PBEsol+SOC gives CoAu2Sr2O2S2 (I4/mmm, No. 139) an average DOS within approximately ±0.2 eV of the Fermi level of 0.431 states/eV per atom, a highest spin moment of any atom of 1.954 Bohr magnetons and a maximum absolute local orbital moment of 0.102 Bohr magnetons.

r²SCAN predicts that FeMn2Sr8N8 (C2/m, No. 12) has a Mn local moment of 1.21 Bohr magnetons and a Fe local moment of -2.50 Bohr magnetons.

r2SCAN and HSE06 predicts that Na2CuF4 (P21/c) has a strongest infrared line wavenumber of 431 cm-1, a maximum IR mode intensity of 225 km/mol, a ΣI_IR of 1105 km/mol and a highest polar LO phonon frequency of 546 cm-1.

HSE06 gives a bromine-for-tellurium substitution (BrTe) in Bi3SbTe6 (R-3m, No. 166) (3a site at (0, 0, 0)) (remark: further charges may be stable) a donor level (+/0) below Ec of 0.00 eV.